First-principles data

Q: What does r²SCAN give for Be2B24C [C222]?
A: The hole eff. mass (c direction) is 0.50 m₀, the hole effective mass along the b axis is 1.8 m₀ and the hole eff. mass (a direction) is 2.1 m₀.

Task: estimate the r²SCAN result for Cu7Ge [Fm-3m] (remark: doubtful).
Answer: density of states within about 0.4 eV of the Fermi energy 0.292 states/eV per atom

Task: estimate the r²SCAN result for LiTaH4 [P4/mmm].
Answer: interband imaginary permittivity ε″ at 3 eV 6.1 and interband imaginary permittivity ε″ at 5 eV 6.8

Task: estimate the r2SCAN+rVV10 result for C12H14CuN4O5 [C2].
Answer: ratio of bulk modulus to shear modulus 3.33, longitudinal sound velocity vL 4.84 km/s, transverse sound velocity 2.24 km/s, Debye sound velocity vD 2.53 km/s, TD 360 K and minimum lattice thermal conductivity 1.2 W m-1 K-1

Q: What does r2SCAN with HSE06 band edges give for P incorporated on the N sublattice in calcium carbodiimide [R-3m] (remark: further charges may be stable)?
A: The (+1/0) thermodynamic transition level above the valence band edge is 0.89 eV and the (+1/0) thermodynamic transition level below the conduction band edge is 3.93 eV.

Task: estimate the r2SCAN+U result for LiMnVF6 [P4_2nm].
Answer: hole eff. mass (ab plane) 15 m₀

Task: estimate the r²SCAN result for Sr3Zn2Sn3 [Cmcm].
Answer: interband imaginary permittivity ε″ at 3 eV 16 and interband imaginary permittivity ε″ at 5 eV 5.0

Task: estimate the r2SCAN+rVV10 result for Sr2CdP2 [Cmc2_1].
Answer: E(VB) − E(VB−1) 0.12 eV

Task: estimate the r²SCAN result for La2PtCu3Al4 [P-4m2].
Answer: mean Bader basin volume V_Bader of La 21.9 Å³, mean Bader basin volume V_Bader of Pt 29.7 Å³, mean Bader basin volume V_Bader of Cu 22.8 Å³ and mean Bader basin volume V_Bader of Al 11.7 Å³

Task: estimate the r2SCAN+rVV10 result for 1L SnS2 supported on MoSi2(110) (remark: the sheet didn't stay whole).
Answer: work of separation without relaxation 2.200 J/m2, interfacial separation d_int 2.364 angstrom, WF of the contact 4.107 eV and vacuum level change (sheet-covered minus bare surface) 1.073 eV

Q: What does r²SCAN give for TiSnO4 [Cmmm]?
A: The mass density is 5.67 g/cc, the energy above the convex hull of competing phases is 25 meV atom⁻¹ and the crystal binding energy relative to isolated atoms is 5.79 eV per atom.

Q: What does r²SCAN give for FeCo2Pt6 [Fmmm]?
A: The V/N is 14.2 Å³/atom.

Task: estimate the optPBE-vdW result for δ-tungsten monocarbide (under uniaxial strain of +2.4% in the [0001] direction, other dimensions fixed).
Answer: minimum optical phonon frequency ω_min at the Γ point (imaginary modes negative) 498.7 cm^-1

Task: estimate the r2SCAN+rVV10 result for Tl3PaPu3Se8 [R-3m].
Answer: mean Bader basin volume V_Bader of Tl 32.2 Å³, mean Bader basin volume V_Bader of Pa 21.2 Å³, mean Bader basin volume V_Bader of Pu 21.8 Å³ and mean Bader basin volume V_Bader of Se 35.2 Å³

Q: What does r2SCAN+U give for AuCr(SO4)2 [C2/m]?
A: The calculated smallest valence-to-conduction band separation at the same k-point is 2.35 eV and the calculated Eg^SOC is 2.06 eV.

Q: What does r²SCAN give for YCrFeSi2 [I-4m2]?
A: The mean Bader basin volume V_Bader of Y is 14.6 Å³, the mean Bader basin volume V_Bader of Cr is 12.4 Å³, the mean Bader basin volume V_Bader of Fe is 14.1 Å³ and the mean Bader basin volume V_Bader of Si is 19.1 Å³.

Q: What does r²SCAN give for Ti2InN [R-3m]?
A: The per-atom electron population of the occupied Ti(3d) states is 2.7, the occupied Ti 3d band center relative to the Fermi level is -2.52 eV, the per-atom electron population of the occupied In(5s) states is 1.1, the occupied In 5s band center relative to the Fermi level is -6.11 eV, the per-atom electron population of the occupied In(5p) states is 2.3 and the occupied In 5p band center relative to the Fermi level is -3.40 eV.

Q: What does r2SCAN+rVV10 with HSE06 band edges give for Mo3B2(100) (P4/mbm)/AlSb(100) (F-43m), lattice match 2 (remark: this method failed a lab check: a barrier's change between two metals on one substrate)?
A: The electron injection barrier is 0.952 eV and the hole injection barrier is 0.602 eV.

Q: What does r²SCAN give for Th4Pd15Tl (311) [P4/m] (slab: large)?
A: The hydrogen adsorption energy calculated with the r²SCAN functional is -0.698 eV, the CO adsorption energy (r2SCAN) is -1.66 eV and the r²SCAN adsorption energy difference ΔE_H − ΔE_CO is 0.96 eV.

Q: What does r2SCAN with HSE06 band edges give for interstitial Sn in Ca2SnO4 [Pbam] (remark: further charges may be stable)?
A: The number of unpaired electrons in the +4 charge state is 0.00, the number of unpaired electrons in the +3 charge state is 1, the number of unpaired electrons in the +2 charge state is 0.00, the number of unpaired electrons in the +1 charge state is 1 and the number of unpaired electrons in the 0 charge state is 0.00.

Q: What does GGA-PBEsol give for Gd substituting for Bi (6-fold site) in BiNbO4 [P-1] (1 in 4)?
A: The energy of substitution is -5.86 eV.

Q: What does r²SCAN give for M'-yttrium orthotantalate [P2/c]?
A: The rms vibrational amplitude of yttrium along a single axis at T = 0 K is 0.034 angstrom, the rms vibrational amplitude of tantalum along a single axis at T = 0 K is 0.027 angstrom and the rms vibrational amplitude of oxygen along a single axis at T = 0 K is 0.054 angstrom.

Q: What does r²SCAN give for SiO2 [Cmc21]?
A: The high-frequency dielectric constant is 1.98, the ionic dielectric constant is 1.42, the RI is 1.41, the birefringence is 0.015, the normal-incidence reflectivity from ε∞ is 0.028 and the optical polarizability is 3.01 Å³ per formula unit.
In experiments on SiO2 (amorphous), the electronic permittivity is 2.25. In experiments on SiO2 (quartz), the refractive index is 1.544 (white light). In experiments on SiO2 (quartz, P3121), the size of the birefringence is 0.009 (approximate value).

Task: estimate the r2SCAN+U and HSE06 result for La2CoFeO6 [R-3].
Answer: ε(0) 27.1